Calculated properties

Al3CuLa2CaGe2 (space group Amm2) by GGA-PBEsol -> incompressibility 71 GPa
Sc3Sb2Te (space group P-3m1) by GGA-PBEsol -> incompressibility 70 GPa
LaNiIrAl5 (space group Imm2) by r²SCAN -> incompressibility 102 GPa
NiCo2Mo (space group I4/mmm) by r²SCAN -> incompressibility 222 GPa
PbGe2Si5 (space group I-42m) by AM05 -> incompressibility 73 GPa
Rh5AlFeCu5O13 (space group P3m1) by r2SCAN+U -> incompressibility 187 GPa
Ba3Ga4Si2 (space group C2/m) by r²SCAN -> incompressibility 49 GPa
SnCu3Ba4O9 (space group Pm-3n) by r²SCAN -> incompressibility 123 GPa
Fe2Na3S4 (space group Pnma) by r²SCAN -> incompressibility 27 GPa
Sn2WZrS8 (space group C2/m) by GGA-PBEsol -> incompressibility 34 GPa
PbCo3P4O14 (space group P21/c) by r2SCAN+U -> incompressibility 99 GPa
GaHg2CuSe4 (space group I-42m) by r2SCAN+rVV10 -> incompressibility 61 GPa
Sc4CP2 (space group Pbam) by r²SCAN -> incompressibility 106 GPa
AlMg2Ba (space group Cmcm) by r²SCAN -> incompressibility 28 GPa
Bi2Sn2Sr (space group R-3m) by r2SCAN+rVV10 -> incompressibility 38 GPa
BaO4 (space group P21/c) by r²SCAN -> incompressibility 30 GPa